{"compound": "Zn4BaSe5", "space_group": "P-4m2, #115", "method": "r2SCAN+rVV10", "bulk modulus K [GPa]": 62}
{"compound": "SnGa2Ta5", "space_group": "Fmmm, #69", "method": "r2SCAN", "bulk modulus K [GPa]": 190}
{"compound": "PdCo2Zr2", "space_group": "Immm, #71", "method": "PET-OMat-S (machine-learned potential)", "bulk modulus K [GPa]": 155}
{"compound": "Ag3N5O6", "space_group": "Cmc2_1, #36", "method": "r2SCAN", "bulk modulus K [GPa]": 37}